Computed values

Rb2TcBr4F2 (space group No. 12); r2SCAN+rVV10; density of states effective mass for electrons 12 m₀; conduction-band effective DOS at 300 K 1.1e+21 per cm³; energy distance to the next-lowest conduction band with the same spin orientation 0.46 eV; effective mass of holes 4.7 m₀; valence band DOS mass 5.4 m₀; N_V (300 K) 3.1e+20 per cm³
Al5BN3As3 (space group No. 156), P replacing N (site 1 of 3), 1 of 12 replaced; r2SCAN+rVV10; energy of substitution 1.24 eV
C30H22N6 (space group No. 2); r2SCAN+rVV10; valence-band hole effective mass at an angle of 3° to c 11 m₀; m*_h (14° off [1−10]) 32 m₀
Hf3TiS2Se6 (space group No. 12); r2SCAN+D3(BJ); cell volume per atom 23.7 Å³/atom
D03 FeCo3; r2SCAN meta-GGA; interband imaginary permittivity ε″ at 0.5 eV 14; interband imaginary permittivity ε″ at 0.75 eV 12; interband imaginary permittivity ε″ at 1 eV 7.1; interband imaginary permittivity ε″ at 1.25 eV 6.0; interband imaginary permittivity ε″ at 1.5 eV 11; interband imaginary permittivity ε″ at 2 eV 17
Co3GaGe3 (space group No. 2); r2SCAN meta-GGA (remark: the magnetic order is undecided); net magnetic moment μ 0.00 μB/atom
TiB2/BP(110); r2SCAN with HSE06 band edges (remark: this method failed a lab check: a barrier's change between two contacts on one III–V crystal; this method failed a lab check: a barrier's change between two nitrides or other such compounds on Si or Ge); electron Schottky barrier 1.19 eV; hole Schottky barrier 0.75 eV
In5PBi2Sb2 (space group No. 160), in the unit cell of Ga5PBi2Sb2; MACE-MPA-0 (machine-learned potential) (remark: without LO-TO splitting); maximum zone-center phonon frequency (no LO-TO splitting) 344 cm⁻¹
La5InSi2 (space group No. 140); r2SCAN meta-GGA; bulk resistivity times mean free path along the axis where the product is largest 46.6 ×10⁻¹⁶ Ω m²; spin polarization P of the electric current 11 %
carbon (C) (space group No. 227); HSE06+D3; polycrystalline shear modulus G 573 GPa; isotropic modulus of elasticity E 1228 GPa; ν (polycrystalline) 0.0718; elastic stiffness constant C11 1152 GPa; elastic stiffness constant C12 141 GPa; elastic stiffness constant C13 141 GPa; vs expt.: shear modulus = 535.7 GPa (diamond, isotropic polycrystal average), Young's modulus = 1100 GPa (diamond), Poisson's ratio = 0.07 (diamond, CVD), C11 = 1079 GPa (diamond, single crystal, 298 K, adiabatic), C12 = 125 GPa (diamond, single crystal, 298 K, adiabatic)
La3In2Ga (space group No. 164); r2SCAN meta-GGA; shear modulus 23.6 GPa; elastic modulus (E) 61.6 GPa; lateral contraction ratio ν 0.31; mass per unit volume 6.69 g/cm3; bulk modulus of elasticity 52.7 GPa; A^U 2.3
rhombohedral ZnTiO3(0001) with a cubic LaSe(100) overlayer; r2SCAN+rVV10; d_min (film–substrate) 2.30 Å; dipole-induced potential shift at the interface -0.88 eV
BaLa2Mn6Si6 (space group I4/mmm); r2SCAN meta-GGA; principal component of the electric field gradient at the barium site -3.38 ×10²¹ V/m²; Ba-site field-gradient asymmetry parameter 0.00; modulus of the barium nuclear quadrupole coupling e²Qq/h 19.3 MHz; highest pure quadrupole resonance frequency of barium 9.64 MHz; principal component of the electric field gradient at the lanthanum site -0.29 ×10²¹ V/m²; La-site field-gradient asymmetry parameter 0.00
Na2ScNpTe4 (space group No. 10); r2SCAN+rVV10; Sc 3d orbital occupancy per atom 1.6; band center ε_3d − E_VBM of occupied Sc states -2.40 eV; Np 6d orbital occupancy per atom 2.0; Np 5f orbital occupancy per atom 4.2; band center ε_5f − E_VBM of occupied Np states -0.56 eV; Te 5s orbital occupancy per atom 1.7
Ni7Mn8O24 (space group No. 147); HSE06 hybrid DFT; site magnetic moment (max.) 2.57 μ_B; μ_0M 0.25 T; FM stabilisation energy against the most favourable competing order -68 meV per magnetic atom
Zn2TiGeO6 (space group No. 146); r2SCAN meta-GGA; computed smallest direct gap 3.329 eV
K2TlSbI6 (space group No. 146); r2SCAN+rVV10; computed band gap 1.71 eV
Nb2Fe3Ge (space group P63/mmc); r2SCAN meta-GGA (remark: metallic, and in good metals electrons carry most of the heat); ratio of bulk to shear moduli (K/G) 1.89; longitudinal sound velocity 5.92 km/s; transverse speed of sound 3.30 km/s; average speed of sound 3.67 km/s; Debye temperature 455 K; minimum lattice thermal conductivity 1.2 W/m·K
Co3Ag4Cu (space group No. 10), biaxial ε_∥ = +1%, (001) plane; PET-OMat-S (machine-learned potential); cell volume per atom 14.8 Å³/atom
Co2AlSi2 (space group P-3m1), +2% biaxial strain in the (0001) plane; DFT (PBEsol); lowest optical phonon frequency at Γ (imaginary shown as negative) 197.9 cm⁻¹
Nb2Ru3Sn2 (space group No. 160); r2SCAN meta-GGA; ΔE_hull 0.0 meV/atom; cohesive energy of the solid 5.85 eV atom⁻¹; mass per unit volume 9.84 g/cm3; formation energy per atom including spin-orbit coupling -0.381 eV atom⁻¹
MgZnSe2 (space group P3m1); r2SCAN+rVV10; maximum phonon frequency 337 cm⁻¹; highest Γ-point LO phonon wavenumber 337 cm⁻¹; phonon band center 174 cm⁻¹; first-moment Debye temperature 334 K; max. phononic bandgap width 49 cm⁻¹; zero-point energy (ZPE) 32.3 meV/atom
Cd4SnS5 (space group No. 139); PET-OMAD-S (machine-learned potential); Hill shear modulus 31.69 GPa; modulus of elasticity (Hill average) 82.94 GPa; elastic stiffness constant C11 110.3 GPa; elastic stiffness constant C12 59.25 GPa; elastic stiffness constant C13 44.71 GPa; elastic stiffness constant C33 132.2 GPa
MnNiS2 (space group No. 115); HSE06 hybrid DFT (remark: doubtful: it includes the strain energy of another functional's geometry); formation energy per atom 0.01 eV atom⁻¹